BaSrSn2Se4 in P2/m; r2SCAN+rVV10; electron effective mass 0.28 electron masses